Crystal	Space group	Functional	Result
monoclinic Y4SiGe3	Cm, No. 8	PBEsol	volume of the conventional unit cell 348.4 Å³; number of formula units Z 2
InAl3AsSb3	R3m	LDA	cell volume V (hexagonal axes) 675.3 Å³; number of formula units Z 3
tetragonal La2SrTe2F4	I4/mmm, No. 139	HISS	conventional cell volume 379.5 Å³; number of formula units Z 2
orthorhombic chromium hexacarbonyl	Pnma, No. 62	vdW-DF2	conventional cell volume (52 atoms) 807.0 Å³; volume per atom 15.52 Å³